Computed values

1. Y5Ag2In in I4/mcm: r²SCAN Fermi-surface rms average of v_F 1.85 ×10⁵ m/s, maximum plasma frequency 2.08 eV